compound	space group	method	result
MgGeSi2N4	I-4	MACE-MPA-0 (machine-learned potential)	unit-cell volume (16 atoms) 187.2 Å³; volume per atom 11.70 Å³
Sc3NO3	P21/m	r2SCAN+D3(BJ)-ATM	unit-cell volume 159.6 Å³; number of formula units Z 2
GaAlO3	R-3	PET-OMat-S (machine-learned potential)	unit-cell volume (hexagonal axes, Z = 6) 282.3 Å³; volume per atom 9.410 Å³
Ta4Fe2NiPtSn4	I-4	DFT (r2SCAN)	unit-cell volume (Z = 2) 436.0 Å³